Calculations on TiVRuAl in #216 with r2SCAN yield a 3d orbital population per Ti atom (occupied states) of 2.8, an occupied Ti 3d band center relative to the Fermi level of -1.64 eV, a 3d orbital population per V atom (occupied states) of 3.9, an occupied V 3d band center relative to the Fermi level of -1.29 eV, a 4d orbital population per Ru atom (occupied states) of 7.5 and an occupied Ru 4d band center relative to the Fermi level of -2.14 eV.

Calculations on BaAg₃Ga in #74 with r2SCAN yield a 4p orbital population per Ga atom (occupied states) of 3.1 and an occupied Ga 4p band center relative to the Fermi level of -2.23 eV.

With r2SCAN, we obtain for LiPuO₂(AsO₄) in #2 a 6d orbital population per Pu atom (occupied states) of 1.5, a DOS-weighted average of E − E_VBM over occupied Pu 6d states of -3.73 eV, a 5f orbital population per Pu atom (occupied states) of 4.8, a DOS-weighted average of E − E_VBM over occupied Pu 5f states of -1.66 eV, a 4s orbital population per As atom (occupied states) of 0.5 and a DOS-weighted average of E − E_VBM over occupied As 4s states of -8.35 eV.

With r2SCAN, we obtain for Sr3Au4Si4 in Immm a 5d orbital population per Au atom (occupied states) of 9.6, an occupied Au 5d band center relative to the Fermi level of -5.27 eV, a 3p orbital population per Si atom (occupied states) of 3.4 and an occupied Si 3p band center relative to the Fermi level of -2.94 eV.

Calculations on TaIr in Pmma with r2SCAN yield a 5d orbital population per Ta atom (occupied states) of 3.9, an occupied Ta 5d band center relative to the Fermi level of -2.95 eV, a 5d orbital population per Ir atom (occupied states) of 7.9 and an occupied Ir 5d band center relative to the Fermi level of -3.45 eV.

With r2SCAN+U, we obtain for K₂LiVF₆ in #225 a 3p orbital population per K atom (occupied states) of 6.0, a DOS-weighted average of E − E_VBM over occupied K 3p states of -12.51 eV, a 3d orbital population per V atom (occupied states) of 2.9, a DOS-weighted average of E − E_VBM over occupied V 3d states of -2.45 eV, a 2p orbital population per F atom (occupied states) of 5.7 and a DOS-weighted average of E − E_VBM over occupied F 2p states of -4.61 eV.

Calculations on BaLaAlTe4 in P21/m with r2SCAN+rVV10 yield a 5p orbital population per Ba atom (occupied states) of 6.0, a DOS-weighted average of E − E_VBM over occupied Ba 5p states of -13.74 eV, a 5d orbital population per La atom (occupied states) of 1.8, a 4f orbital population per La atom (occupied states) of 0.2, a DOS-weighted average of E − E_VBM over occupied La 4f states of -1.51 eV and a 3p orbital population per Al atom (occupied states) of 1.9.

With r2SCAN+rVV10, we obtain for In3Sb in Pmmm a 5p orbital population per Sb atom (occupied states) of 3.2 and an occupied Sb 5p band center relative to the Fermi level of -2.91 eV.